DFT results

crystal; symmetry; case; theory; remark; result; measured
Tl₂TiBr₆; No. 14; -; r2SCAN+rVV10; -; ΔE_f -1.21 eV per atom; -
LaAu₄Al₈Si; No. 99; -; DFT (r2SCAN); -; DOS at E_F with SOC 0.27 per eV per atom; -
BiScIn₂O₆; No. 146; -; DFT (r2SCAN); -; "powder SHG coefficient 1.05 pm/V; maximum SHG coefficient d for parallel pump and harmonic polarizations 1.53 pm/V; Miller's rule coefficient Δ 0.016 pm/V"; -
LaMnO₄; No. 14; -; r2SCAN+U; -; spontaneous magnetization 0.28 T; -
wurtzite ZnSe; P63mc; -; DFT (r2SCAN); -; "hydrogenic donor ionization energy E_D 21.7 meV; hydrogenic donor radius 35.8 Å; total (electronic + ionic) dielectric constant ε_0 for screening of a point charge 9.3"; -
MgSnBi₂; No. 123; lattice fixed to that of CdSnBi₂; DFT (r2SCAN); -; "average nearest-neighbor distance 3.273 Å; average distance from the Mg site to its 10 nearest neighbors 3.326 Å"; -
K₄Zn₃SnF₁₂; No. 229; -; DFT (r2SCAN); -; "energy above hull (E_hull) 77 meV/atom; cohesive energy 3.81 eV per atom; volumetric mass density 3.90 g/cc; ΔH_f (incl. SOC) -2.726 eV per atom"; -
CH₁₀AlFN₂O₆P₂; No. 63; -; hybrid DFT (HSE06); -; theoretical bandgap 7.34 eV; -
wurtzite GaAs; -; -; DFT (r2SCAN); -; bulk elastic modulus 72 GPa; GaAs (phase not stated): bulk modulus 76.7 GPa (78 K, adiabatic)
TiO₂-GeO₂-ZrO₂ glass (27 mol% GeO₂ and 11 mol% ZrO₂, balance TiO₂); -; -; r2SCAN+rVV10; a learned potential made the glass; specific mass 4.26 g/cc; -
Sr₈Au₃In₄N₅; No. 71; -; DFT (r2SCAN); -; "C_abs/V of a small sphere in water (400–700 nm) 17 μm²/μm³; C_abs/V of a small sphere in water (700–1350 nm) 4.0 μm²/μm³"; -
CoGa2Se4; I-42m; on the lattice of MnGa2Se4; DFT-PBEsol; -; "average nearest-neighbor distance 2.388 Å; average distance from the Co site to its 4 nearest neighbors 2.364 Å"; -
CuPt-ordered InAlP2; R3m; -1% biaxial strain in the (0001) plane; SCAN+rVV10; -; theoretical bandgap 1.50 eV; Al0.5In0.5P (alloy, F-43m): smallest direct gap 2.61 eV (film, 6e+17 carriers per cm³, p-type cladding layer in laser structure, photoreflectance)
Hf₃Co₂NiSi₃; No. 156; -; DFT (LDA); -; DOS within ~0.2 eV of E_F 0.313 states/eV per atom; -
Ba2TaSe2S2; I4/mmm; -; r2SCAN+rVV10; -; "11 component of the elastic stiffness tensor in Voigt notation 145 GPa; 12 component of the elastic stiffness tensor in Voigt notation 44.7 GPa; 13 component of the elastic stiffness tensor in Voigt notation 28.9 GPa; 33 component of the elastic stiffness tensor in Voigt notation 104 GPa; 44 component of the elastic stiffness tensor in Voigt notation 20.7 GPa; 66 component of the elastic stiffness tensor in Voigt notation 41.3 GPa"; -
VNi₁₅In₄; No. 123; -; DFT (r2SCAN); -; ΔE_f -0.09 eV per atom; -
FrAlH2; Cmcm; -; r2SCAN + spin-orbit coupling; -; "valence-band spin splitting 0.00 meV; linear-in-k valence-band spin-splitting parameter 0.00 eV Å; spin-splitting energy ΔE (CB) 0.00 meV; spin-splitting parameter α of the conduction band 0.00 eV Å"; -
AgF3; Im-3; -; DFT (r2SCAN); -; "slope of E_g versus pressure 207 meV/GPa; theoretical volumetric deformation potential of the energy gap -3.73 eV; theoretical direct-gap volume deformation potential a_V -1.74 eV; normalized volume derivative of the magnetic moment, (V/M)(dM/dV) -3.12; bulk modulus B 18.0 GPa"; -
Al₀.₁₈₇₅Ga₀.₈₁₂₅As₀.₆₂₅P₀.₃₇₅/AlP heterojunction, pseudomorphic on GaP(001); -; -; HSE06 + spin-orbit coupling; -; "conduction band lineup (AlP measured from Al₀.₁₈₇₅Ga₀.₈₁₂₅As₀.₆₂₅P₀.₃₇₅) -0.524 eV; valence band lineup (Al₀.₁₈₇₅Ga₀.₈₁₂₅As₀.₆₂₅P₀.₃₇₅ measured from AlP) 0.980 eV; theoretical band gap of Al₀.₁₈₇₅Ga₀.₈₁₂₅As₀.₆₂₅P₀.₃₇₅ 1.748 eV; theoretical band gap of AlP 2.204 eV"; -
Ca2ScSbO6; P21/c; O vacancy, site 4e at 0.36 0.21 0.05; DD-RSH-CAM; further charges may be stable; "charge-state transition level (2+/+) referenced to the VBM 3.98 eV; charge-state transition level (2+/+) under the CBM 3.50 eV; charge-state transition level (+/0) referenced to the VBM 4.04 eV; charge-state transition level (+/0) under the CBM 3.45 eV"; -
AgTeF₅; No. 15; -; DFT (r2SCAN); -; electron effective mass 0.51 mₑ; -
Mg₅Ni₆Ge; No. 71; -; DFT (r2SCAN); -; mean atomic volume 13.4 Å3/atom; -
Al₃BS₆; No. 173; -; HSEsol; -; mean atomic volume 22.4 Å3/atom; -
L10 MnAl; -; Cd_Al defect, on 1 of 16 sublattice sites; DFT (r2SCAN); -; "lattice parameter a 2.725 Å; c 3.711 Å; doped-site bond distance d_avg, averaged over the 12 nearest neighbours 2.739 Å"; -
Ge₄₂Te₂₇Se₁₇Si₁₄ glass; -; -; r2SCAN+rVV10; "a learned potential made the glass; this method failed its lab check; its conductivities tend to be low"; "AF thermal conductivity at 100 K 0.151 W/mK; AF thermal conductivity at 150 K 0.161 W/mK; AF thermal conductivity at 200 K 0.165 W/mK; AF thermal conductivity at 250 K 0.167 W/mK; AF thermal conductivity at 400 K 0.169 W/mK; AF thermal conductivity at 500 K 0.170 W/mK"; -
In3AlAs4; Pm; -; GW (G0W0 from HSE06); -; theoretical direct band gap 1.085 eV; -
CdPuCl₆; No. 12; -; r2SCAN+rVV10; -; "cadmium 4d occupation number per atom 10; centroid of the occupied Cd 4d PDOS (E_VBM = 0) -6.99 eV; plutonium 6d occupation number per atom 2.2; plutonium 5f occupation number per atom 4.9; centroid of the occupied Pu 5f PDOS (E_VBM = 0) -1.12 eV; chlorine 3p occupation number per atom 5.4"; -
Ta₅W₄Mn; No. 123; -; DFT (r2SCAN); -; mean atomic volume 16.3 Å3/atom; -
La₅Rh₃; No. 82; -; DFT (r2SCAN); -; Young's modulus 40 GPa; -
PbHg₂MgTe₄; No. 82; -; DFT (r2SCAN); -; directional harmonic mean hole mass ⟨1/m_h*⟩⁻¹ 0.796 mₑ; -
Ti₂NbMn₃; No. 123; -; DFT-PBEsol; -; "reflectance R at λ = 589 nm 62.26 %; n at 193 nm 0.733; optical extinction coefficient at a wavelength of 193 nm 2.636"; -
PbGa₁₂O₁₉; No. 194; -; DFT (r2SCAN); -; electron effective mass 0.39 mₑ; -